Calculated properties

## tetragonal V3Co2 [P4/mmm, No. 123]
DFT (PBEsol) results
remark: another spin order may be lower
total magnetic moment: 3.05 μB/formula unit

## orthorhombic Sr4AuCd3 [Pmm2, No. 25]
r2SCAN meta-GGA results
total magnetic moment: 0.00 μB/formula unit

## gallium monoarsenide
SCAN results
total magnetic moment: 0.00 μB/formula unit

## Fe8CuNi3 [P-3m1]
AM05 results
remark: another spin order may be lower
total magnetic moment: 21.88 μB/formula unit

## tetragonal Rb2NiCoCl6 [P4/mmm, No. 123]
r2SCAN+U+rVV10 results
total magnetic moment: 0.00 μB/formula unit

## tetragonal thallium indium selenide
r2SCAN meta-GGA results
total magnetic moment: 0.00 μB/formula unit

## Bi2RuAlO6 [R-3]
DFT-LDA results
remark: another spin order may be lower
total magnetic moment: 1.01 μB/formula unit

## orthorhombic FeCo2Si2 [Pmma, No. 51]
OFR2 results
remark: other calculations of this phase find no net moment
total magnetic moment: 2.24 μB/formula unit

## cubic Co4Be3Al [Im-3m, No. 229]
r2SCAN meta-GGA results
total magnetic moment: 0.00 μB/formula unit

## trigonal Al4O3(BO3)2 [P-3c1, No. 165]
r2SCAN meta-GGA results
total magnetic moment: 0.00 μB/formula unit

## orthorhombic Pt8Cu7In3 [Cmmm, No. 65]
vdW-DF-cx results
total magnetic moment: 0.00 μB/formula unit

## monoclinic Mn2Pd4MgBi [C2/m, No. 12]
r2SCAN meta-GGA results
remark: another spin order may be lower
total magnetic moment: 9.14 μB/formula unit

## rhombohedral HfZrC [R3m, No. 160]
r2SCAN meta-GGA results
total magnetic moment: 0.00 μB/formula unit

## orthorhombic LiCaAs [Pnma, No. 62]
r2SCAN+rVV10 results
total magnetic moment: 0.00 μB/formula unit

## tetragonal Mn2AlZn [P4/mmm, No. 123]
HSE06 hybrid DFT results
remark: other calculations of this phase find no net moment
total magnetic moment: 7.91 μB/formula unit

## In2SiO5 [Pnma]
r2SCAN meta-GGA results
total magnetic moment: 0.00 μB/formula unit

## orthorhombic U2Nb3Al2Si2 [Pnma, No. 62]
r2SCAN meta-GGA results
remark: the magnetic order is undecided
total magnetic moment: 0.00 μB/formula unit

## rhombohedral WNb2Mo3Co7 [R3m, No. 160]
DFT (PBEsol) results
remark: another spin order may be lower
total magnetic moment: 1.73 μB/formula unit

## tetragonal Tl2Cd5Se8 [I-4m2, No. 119]
r2SCAN+rVV10 results
total magnetic moment: 0.00 μB/formula unit

## cubic MnFeIn4O8 [F-43m, No. 216]
DFT-LDA results
remark: not the ground state
total magnetic moment: 9.14 μB/formula unit

## MnGa4 [Im-3m]
DFT (PBEsol) results
remark: not the ground state
total magnetic moment: 0.53 μB/formula unit

## monoclinic FeCoO2 [P2/m, No. 10]
DFT (PBEsol) results
total magnetic moment: 0.00 μB/formula unit

## CuAs2O6 [P-1]
HSE06+D3 results
remark: another spin order may be lower
total magnetic moment: 1.00 μB/formula unit

## tetragonal AlRuVO5 [P4/nmm, No. 129]
r2SCAN+U results
total magnetic moment: 0.00 μB/formula unit